GeSc₂Te₄ (R3m) by r2SCAN+rVV10 => lowest optical phonon frequency at Γ (imaginary shown as negative) 29.19 cm⁻¹
RbLaO₂ (P6₃/mmc) by r2SCAN => average electron effective mass 0.82 mₑ
stannous tungstate (SnWO₄) (Pnma) by HSE06 => calculated energy gap 4.00 eV [measured: SnWO4 (β, cubic, P213): band gap = 2.6 eV]
indium(III) phosphide (InP) by r2SCAN+rVV10 => specific heat (300 K) 0.310 J/g·K